SevenNet-l3i5 (machine-learned potential) gives HfV2O6 (C222) a conventional cell volume (Z = 2) of 380.3 Å³.
HSE06 predicts that Ba2ZnO3 (Pnma) has a conventional cell volume of 411.6 Å³ and a number of atoms in the cell of 24.
rev-vdW-DF2 predicts that Ba₂YCu₄O₈ (Cmmm, no. 65) has a unit-cell volume of 404.4 Å³ and a number of formula units Z of 2.
SevenNet-l3i5+D3(BJ) (machine-learned potential) predicts that MoSTe (R3m, no. 160) has a unit cell volume (hexagonal axes, 9 atoms) of 182.4 Å³ and a volume per atom of 20.27 Å³.
r²SCAN gives Fe₂Co (P3̄m1, no. 164) a volume of the unit cell (Z = 1) of 34.38 Å³.
PBE predicts that HfSnSi₂O₈ (P1̄, no. 2) has a unit cell volume (Z = 1) of 122.0 Å³.
LDA gives B2 RhAl (Pm3̄m, no. 221) a unit cell volume of 25.81 Å³ and a number of formula units Z of 1.
r²SCAN gives Hf₃Si₃As₂Te (P4/nmm, no. 129) a unit cell volume (Z = 2) of 349.2 Å³.
SevenNet-0 (machine-learned potential) predicts that ScHfC2 (R-3m) has a unit-cell volume (hexagonal axes) of 154.0 Å³, a number of formula units Z of 3 and a volume per atom of 12.84 Å³.
PBE gives HfGe (Cmcm, no. 63) a volume of the conventional unit cell (Z = 4) of 167.7 Å³.
PBEsol gives Pd₂CoIn (I4/mmm, no. 139) a cell volume V of 119.4 Å³ and a number of formula units Z of 2.
GFN1-xTB (tight binding) gives CrNb9 (P4/mmm) a cell volume V (Z = 1) of 180.0 Å³ and a volume per atom of 18.00 Å³.
r²SCAN+rVV10 predicts that C₇H₇FN₂S (P2₁/c, no. 14) has a unit cell volume of 734.4 Å³ and a number of formula units Z of 4.
PBEsol gives SrCo4P3 (P4/mmm) a unit cell volume (8 atoms) of 112.2 Å³.
r²SCAN+SOC predicts that Zr₃Ti₃Al₂Si (P6̄2m, no. 189) has a cell volume V of 168.0 Å³ and a number of atoms in the cell of 9.
LDA predicts that Ga₂Al₂BP₅ (Cm, no. 8) has a unit cell volume (Z = 2) of 361.8 Å³ and a volume per atom of 18.09 Å³.
PBE gives RbSn₂IrS₆ (C2/m, no. 12) a unit cell volume of 581.6 Å³ and a number of formula units Z of 2.
rVV10 gives CaPb₂Cl₆ (C2/m, no. 12) a cell volume V (Z = 2) of 527.9 Å³.
MACE-MPA-0 (machine-learned potential) predicts that Zr₂NbCN₂ (Pm, no. 6) has a cell volume (6 atoms) of 77.21 Å³.
r²SCAN gives Sr₂SiO₄ (I4/mmm, no. 139) a unit cell volume of 168.0 Å³, a number of atoms in the cell of 14 and a volume per atom of 12.00 Å³.
r²SCAN gives Pb2HfTiO6 (Imm2) a volume of the conventional unit cell of 283.3 Å³ and a number of atoms in the cell of 20.
PBE gives CoAuAs2S2 (P21) a conventional cell volume (Z = 2) of 207.3 Å³.
r²SCAN+D3(BJ) gives W₃TiS₆Te₂ (Imm2, no. 44) a volume of the conventional unit cell (Z = 2) of 482.2 Å³.
HSE06 predicts that RbYW2O8 (P-3m1) has a volume of the unit cell of 247.0 Å³, a number of atoms in the cell of 12 and a volume per atom of 20.58 Å³.